First-principles data

formula  symmetry  functional  net magnetization [μB/atom]
TiAu₂In  P4/mmm  DFT (PBEsol)  0.18
In2HfTi2Mo4S14  P312  DFT (PBEsol)  0.00